First-principles data

## sulvanite-type Cu3TaTe4, hydrogen interstitial (H_i)
r2SCAN+rVV10 with HSE06 band edges results
ZPL (h⁺ capture at q = -1): 0.90 eV
lattice reorganization energy λ (h⁺ capture, initial q = -1): 0.14 eV
⟨ħω⟩ (h⁺ capture, initial q = -1): 17 meV
lower bound on the electron–phonon coupling strength (Huang–Rhys S) for hole capture at defect charge -1: 8.3
classical barrier height Eb for nonradiative h⁺ capture at q = -1: 1.07 eV
free-to-bound emission peak (radiative hole capture, initial q = -1): 0.76 eV

## ferroelectric LiNbO3 [R3c], Hf on Li's site
DD-RSH-CAM results
ZPL (h⁺ capture at q = +2): 4.77 eV
lattice reorganization energy λ (h⁺ capture, initial q = +2): 0.78 eV
⟨ħω⟩ (h⁺ capture, initial q = +2): 98 meV
lower bound on the electron–phonon coupling strength (Huang–Rhys S) for hole capture at defect charge +2: 7.9
classical barrier height Eb for nonradiative h⁺ capture at q = +2: 5.14 eV
free-to-bound emission peak (radiative hole capture, initial q = +2): 3.99 eV

## 2H-SnS2, native sulfur interstitial (S_i)
r2SCAN+rVV10 with HSE06 band edges results
remark: further charges may be stable
ZPL (h⁺ capture at q = +1): 1.34 eV
lattice reorganization energy λ (h⁺ capture, initial q = +1): 1.14 eV
⟨ħω⟩ (h⁺ capture, initial q = +1): 11 meV
lower bound on the electron–phonon coupling strength (Huang–Rhys S) for hole capture at defect charge +1: 104.8
classical barrier height Eb for nonradiative h⁺ capture at q = +1: 0.01 eV

## Na3SbO3 [I-43m], Sb vacancy
r2SCAN with HSE06 band edges results
remark: further charges may be stable
ZPL of the conduction-band-to-defect transition (initial charge state 0): 2.47 eV
relaxation energy for electron capture in charge state 0: 2.39 eV

## BeO [P42/mnm], interstitial Cu
r2SCAN with HSE06 band edges results
remark: further charges may be stable
ZPL of the conduction-band-to-defect transition (initial charge state +2): 6.39 eV
relaxation energy for electron capture in charge state +2: 1.47 eV
average phonon energy ⟨ħω⟩ for electron trapping at a defect of charge +2: 94 meV
classical barrier for electron capture by multiphonon emission at a center of charge +2: 4.10 eV
emission peak energy for radiative electron capture in charge state +2: 4.92 eV
photoluminescence linewidth at 300 K for recombination of a conduction-band electron with the defect in charge state +2: 0.90 eV

## In2TeO6 [P321], Cr on In's site, site 3f at 0.71 0 0.5
r2SCAN with HSE06 band edges results
remark: further charges may be stable
ZPL (h⁺ capture at q = 0): 1.74 eV
lattice reorganization energy λ (h⁺ capture, initial q = 0): 0.71 eV
⟨ħω⟩ (h⁺ capture, initial q = 0): 65 meV
lower bound on the electron–phonon coupling strength (Huang–Rhys S) for hole capture at defect charge 0: 10.9
classical barrier height Eb for nonradiative h⁺ capture at q = 0: 0.37 eV
free-to-bound emission peak (radiative hole capture, initial q = 0): 1.03 eV

## CaAs2O6 [P-31m], interstitial O
r2SCAN with HSE06 band edges results
remark: further charges may be stable
ZPL of the conduction-band-to-defect transition (initial charge state +1): 3.99 eV
relaxation energy for electron capture in charge state +1: 1.48 eV
average phonon energy ⟨ħω⟩ for electron trapping at a defect of charge +1: 66 meV
lower bound on the HR factor for electron capture at charge +1: 22.5
classical barrier for electron capture by multiphonon emission at a center of charge +1: 1.06 eV
emission peak energy for radiative electron capture in charge state +1: 2.51 eV

## orthorhombic Ba2SiO4 [Pnma], Al on Si's site
HSE06 results
ZPL of the conduction-band-to-defect transition (initial charge state 0): 5.42 eV
relaxation energy for electron capture in charge state 0: 1.29 eV
average phonon energy ⟨ħω⟩ for electron trapping at a defect of charge 0: 50 meV
lower bound on the HR factor for electron capture at charge 0: 25.9
classical barrier for electron capture by multiphonon emission at a center of charge 0: 3.31 eV
emission peak energy for radiative electron capture in charge state 0: 4.13 eV

## NaBS2 [R-3c], S on B's site
r2SCAN with HSE06 band edges results
ZPL of the conduction-band-to-defect transition (initial charge state 0): 1.91 eV
relaxation energy for electron capture in charge state 0: 0.90 eV
average phonon energy ⟨ħω⟩ for electron trapping at a defect of charge 0: 38 meV
lower bound on the HR factor for electron capture at charge 0: 23.4
classical barrier for electron capture by multiphonon emission at a center of charge 0: 0.29 eV
emission peak energy for radiative electron capture in charge state 0: 1.02 eV

## 8H-ZnS, zinc-site copper (CuZn), 2b position, fractional coordinates 1/3, 2/3, 0.12
r2SCAN with HSE06 band edges results
ZPL of the conduction-band-to-defect transition (initial charge state 0): 2.19 eV
relaxation energy for electron capture in charge state 0: 0.23 eV
average phonon energy ⟨ħω⟩ for electron trapping at a defect of charge 0: 34 meV
lower bound on the HR factor for electron capture at charge 0: 6.8
classical barrier for electron capture by multiphonon emission at a center of charge 0: 4.19 eV
emission peak energy for radiative electron capture in charge state 0: 1.96 eV

## Al4SnSe7 [Pc], selenium-on-tin antisite (SeSn)
r2SCAN+rVV10 with HSE06 band edges results
ZPL of the conduction-band-to-defect transition (initial charge state -1): 1.76 eV
relaxation energy for electron capture in charge state -1: 0.99 eV
average phonon energy ⟨ħω⟩ for electron trapping at a defect of charge -1: 20 meV
lower bound on the HR factor for electron capture at charge -1: 49.9
classical barrier for electron capture by multiphonon emission at a center of charge -1: 0.15 eV
emission peak energy for radiative electron capture in charge state -1: 0.77 eV

## Sb2(SO4)3 [P21/c], copper interstitial (Cu_i)
r2SCAN with HSE06 band edges results
ZPL of the conduction-band-to-defect transition (initial charge state +2): 3.70 eV
relaxation energy for electron capture in charge state +2: 1.11 eV
average phonon energy ⟨ħω⟩ for electron trapping at a defect of charge +2: 68 meV
classical barrier for electron capture by multiphonon emission at a center of charge +2: 1.52 eV
emission peak energy for radiative electron capture in charge state +2: 2.59 eV
photoluminescence linewidth at 300 K for recombination of a conduction-band electron with the defect in charge state +2: 0.70 eV

## Ba2BN2F [Pnma], boron-site beryllium (BeB)
r2SCAN with HSE06 band edges results
ZPL of the conduction-band-to-defect transition (initial charge state 0): 2.68 eV
relaxation energy for electron capture in charge state 0: 0.61 eV
average phonon energy ⟨ħω⟩ for electron trapping at a defect of charge 0: 48 meV
lower bound on the HR factor for electron capture at charge 0: 12.6
classical barrier for electron capture by multiphonon emission at a center of charge 0: 1.75 eV
emission peak energy for radiative electron capture in charge state 0: 2.07 eV

## CaGa2Se4 [Fddd], calcium-on-gallium antisite (CaGa), Wyck. 32h, x/a = 0.08, y/b = 0.3, z/c = 0.25
r2SCAN with HSE06 band edges results
remark: further charges may be stable
ZPL of the conduction-band-to-defect transition (initial charge state 0): 2.31 eV
relaxation energy for electron capture in charge state 0: 0.54 eV
average phonon energy ⟨ħω⟩ for electron trapping at a defect of charge 0: 25 meV
lower bound on the HR factor for electron capture at charge 0: 21.8
classical barrier for electron capture by multiphonon emission at a center of charge 0: 1.44 eV
emission peak energy for radiative electron capture in charge state 0: 1.77 eV

## BiSc(BO3)2 [R-3], oxygen vacancy (VO)
r2SCAN with HSE06 band edges results
remark: further charges may be stable
ZPL (h⁺ capture at q = 0): 2.96 eV
lattice reorganization energy λ (h⁺ capture, initial q = 0): 1.67 eV
⟨ħω⟩ (h⁺ capture, initial q = 0): 58 meV
classical barrier height Eb for nonradiative h⁺ capture at q = 0: 0.25 eV
free-to-bound emission peak (radiative hole capture, initial q = 0): 1.29 eV
FWHM at 300 K of the luminescence from hole capture by a centre of charge 0: 0.82 eV

## Rb2Cd(SeO3)2 [R-3m], interstitial H
r2SCAN with HSE06 band edges results
remark: further charges may be stable
ZPL (h⁺ capture at q = -1): 3.33 eV
lattice reorganization energy λ (h⁺ capture, initial q = -1): 0.99 eV
⟨ħω⟩ (h⁺ capture, initial q = -1): 64 meV
classical barrier height Eb for nonradiative h⁺ capture at q = -1: 1.38 eV
free-to-bound emission peak (radiative hole capture, initial q = -1): 2.34 eV
FWHM at 300 K of the luminescence from hole capture by a centre of charge -1: 0.65 eV

## CuPt-ordered GaAs0.5P0.5, phosphorus-on-gallium antisite (PGa), Wyckoff position 3a (0, 0, 0)
r2SCAN with HSE06 band edges results
ZPL of the conduction-band-to-defect transition (initial charge state +2): 1.00 eV
relaxation energy for electron capture in charge state +2: 0.28 eV
average phonon energy ⟨ħω⟩ for electron trapping at a defect of charge +2: 26 meV
lower bound on the HR factor for electron capture at charge +2: 10.7
classical barrier for electron capture by multiphonon emission at a center of charge +2: 0.48 eV
emission peak energy for radiative electron capture in charge state +2: 0.73 eV

## alpha-Bi2O3 [P21/c], bismuth vacancy (VBi), 4e site (0.02, 0.18, 0.36)
r2SCAN with HSE06 band edges results
remark: further charges may be stable
ZPL of the conduction-band-to-defect transition (initial charge state -1): 2.38 eV
relaxation energy for electron capture in charge state -1: 1.07 eV
average phonon energy ⟨ħω⟩ for electron trapping at a defect of charge -1: 56 meV
classical barrier for electron capture by multiphonon emission at a center of charge -1: 0.40 eV
emission peak energy for radiative electron capture in charge state -1: 1.31 eV
photoluminescence linewidth at 300 K for recombination of a conduction-band electron with the defect in charge state -1: 0.65 eV

## clinopyroxene CaZnGe2O6 [C2/c], germanium-site aluminum (AlGe)
r2SCAN with HSE06 band edges results
remark: further charges may be stable
ZPL of the conduction-band-to-defect transition (initial charge state 0): 3.02 eV
relaxation energy for electron capture in charge state 0: 1.13 eV
average phonon energy ⟨ħω⟩ for electron trapping at a defect of charge 0: 58 meV
lower bound on the HR factor for electron capture at charge 0: 19.4
classical barrier for electron capture by multiphonon emission at a center of charge 0: 0.80 eV
emission peak energy for radiative electron capture in charge state 0: 1.90 eV

## LaSiBO5 stillwellite [P31], silicon-site aluminum (AlSi)
r2SCAN with HSE06 band edges results
remark: further charges may be stable
ZPL of the conduction-band-to-defect transition (initial charge state 0): 5.96 eV
relaxation energy for electron capture in charge state 0: 1.37 eV
average phonon energy ⟨ħω⟩ for electron trapping at a defect of charge 0: 58 meV
lower bound on the HR factor for electron capture at charge 0: 23.5
classical barrier for electron capture by multiphonon emission at a center of charge 0: 3.86 eV
emission peak energy for radiative electron capture in charge state 0: 4.59 eV

## ordered Cd0.75Zn0.25Se [P-43m], selenium-on-zinc antisite (SeZn)
r2SCAN+rVV10 with HSE06 band edges results
remark: further charges may be stable
ZPL of the conduction-band-to-defect transition (initial charge state +1): 1.22 eV
relaxation energy for electron capture in charge state +1: 0.55 eV
average phonon energy ⟨ħω⟩ for electron trapping at a defect of charge +1: 19 meV
classical barrier for electron capture by multiphonon emission at a center of charge +1: 0.21 eV
emission peak energy for radiative electron capture in charge state +1: 0.67 eV
photoluminescence linewidth at 300 K for recombination of a conduction-band electron with the defect in charge state +1: 0.40 eV

## Ca2SnO4 [Pbam], native tin interstitial (Sn_i)
HSE06 results
remark: further charges may be stable
ZPL (h⁺ capture at q = +3): 2.63 eV
lattice reorganization energy λ (h⁺ capture, initial q = +3): 1.71 eV
⟨ħω⟩ (h⁺ capture, initial q = +3): 51 meV
lower bound on the electron–phonon coupling strength (Huang–Rhys S) for hole capture at defect charge +3: 33.4
classical barrier height Eb for nonradiative h⁺ capture at q = +3: 0.12 eV
free-to-bound emission peak (radiative hole capture, initial q = +3): 0.92 eV

## Y4Al2O9 [P21/c], oxygen vacancy (VO), 4e site (0.08, 0.51, 0.39)
r2SCAN with HSE06 band edges results
remark: further charges may be stable
ZPL (h⁺ capture at q = +1): 3.53 eV
⟨ħω⟩ (h⁺ capture, initial q = +1): 46 meV
free-to-bound emission peak (radiative hole capture, initial q = +1): 2.25 eV

## Cd3BeTe4 [I-42m], cadmium-on-tellurium antisite (CdTe)
r2SCAN+rVV10 with HSE06 band edges results
ZPL of the conduction-band-to-defect transition (initial charge state +1): 1.14 eV
relaxation energy for electron capture in charge state +1: 0.65 eV
average phonon energy ⟨ħω⟩ for electron trapping at a defect of charge +1: 16 meV
lower bound on the HR factor for electron capture at charge +1: 41.5
classical barrier for electron capture by multiphonon emission at a center of charge +1: 0.09 eV
emission peak energy for radiative electron capture in charge state +1: 0.49 eV

## CsTbZnSe3 [Cmcm], zinc vacancy (VZn)
r2SCAN+rVV10 with HSE06 band edges results
ZPL of the conduction-band-to-defect transition (initial charge state -1): 1.94 eV
relaxation energy for electron capture in charge state -1: 0.63 eV
average phonon energy ⟨ħω⟩ for electron trapping at a defect of charge -1: 15 meV
lower bound on the HR factor for electron capture at charge -1: 41.1
classical barrier for electron capture by multiphonon emission at a center of charge -1: 0.68 eV
emission peak energy for radiative electron capture in charge state -1: 1.31 eV

## ZnInGaO4 [R3m], Pb on Zn's site
r2SCAN with HSE06 band edges results
remark: further charges may be stable
ZPL (h⁺ capture at q = +1): 1.90 eV
lattice reorganization energy λ (h⁺ capture, initial q = +1): 0.87 eV
⟨ħω⟩ (h⁺ capture, initial q = +1): 59 meV
lower bound on the electron–phonon coupling strength (Huang–Rhys S) for hole capture at defect charge +1: 14.6
classical barrier height Eb for nonradiative h⁺ capture at q = +1: 0.31 eV
free-to-bound emission peak (radiative hole capture, initial q = +1): 1.03 eV

## Er2HfS5 [Pnma], hafnium vacancy (VHf)
r2SCAN with HSE06 band edges results
remark: further charges may be stable
ZPL (h⁺ capture at q = -4): 1.31 eV
lattice reorganization energy λ (h⁺ capture, initial q = -4): 0.23 eV
⟨ħω⟩ (h⁺ capture, initial q = -4): 22 meV
lower bound on the electron–phonon coupling strength (Huang–Rhys S) for hole capture at defect charge -4: 10.5
classical barrier height Eb for nonradiative h⁺ capture at q = -4: 1.24 eV
free-to-bound emission peak (radiative hole capture, initial q = -4): 1.07 eV

## cubic La2O3, oxygen-site sulfur (SO)
r2SCAN with HSE06 band edges results
remark: further charges may be stable
ZPL of the conduction-band-to-defect transition (initial charge state +2): 2.81 eV
relaxation energy for electron capture in charge state +2: 2.03 eV
average phonon energy ⟨ħω⟩ for electron trapping at a defect of charge +2: 43 meV
lower bound on the HR factor for electron capture at charge +2: 46.8
classical barrier for electron capture by multiphonon emission at a center of charge +2: 0.08 eV

## α-Si3N4 [P31c], interstitial Ta
DD-RSH-CAM results
remark: further charges may be stable
ZPL of the conduction-band-to-defect transition (initial charge state +2): 3.86 eV
relaxation energy for electron capture in charge state +2: 0.57 eV
average phonon energy ⟨ħω⟩ for electron trapping at a defect of charge +2: 86 meV
lower bound on the HR factor for electron capture at charge +2: 6.6
classical barrier for electron capture by multiphonon emission at a center of charge +2: 4.73 eV
emission peak energy for radiative electron capture in charge state +2: 3.28 eV

## Sr2Bi2O7 [Imma], bismuth-site chromium (CrBi), Wyckoff position 4b at (0, 0, 0.5)
r2SCAN with HSE06 band edges results
remark: further charges may be stable
ZPL (h⁺ capture at q = 0): 1.32 eV
lattice reorganization energy λ (h⁺ capture, initial q = 0): 0.58 eV
⟨ħω⟩ (h⁺ capture, initial q = 0): 60 meV
classical barrier height Eb for nonradiative h⁺ capture at q = 0: 0.23 eV
free-to-bound emission peak (radiative hole capture, initial q = 0): 0.74 eV
FWHM at 300 K of the luminescence from hole capture by a centre of charge 0: 0.48 eV

## Mg2HgS3 [Fdd2], magnesium-site iron (FeMg), Wyckoff position 8a (0, 0, 0)
r2SCAN with HSE06 band edges results
ZPL (h⁺ capture at q = 0): 1.54 eV
lattice reorganization energy λ (h⁺ capture, initial q = 0): 0.35 eV
⟨ħω⟩ (h⁺ capture, initial q = 0): 34 meV
lower bound on the electron–phonon coupling strength (Huang–Rhys S) for hole capture at defect charge 0: 10.1
classical barrier height Eb for nonradiative h⁺ capture at q = 0: 1.02 eV
free-to-bound emission peak (radiative hole capture, initial q = 0): 1.19 eV

## Mg2ZnSe2S [Cmc21], zinc-site erbium (ErZn)
r2SCAN with HSE06 band edges results
remark: further charges may be stable
ZPL (h⁺ capture at q = 0): 3.31 eV
lattice reorganization energy λ (h⁺ capture, initial q = 0): 0.80 eV
⟨ħω⟩ (h⁺ capture, initial q = 0): 26 meV
lower bound on the electron–phonon coupling strength (Huang–Rhys S) for hole capture at defect charge 0: 30.7
classical barrier height Eb for nonradiative h⁺ capture at q = 0: 1.95 eV
free-to-bound emission peak (radiative hole capture, initial q = 0): 2.50 eV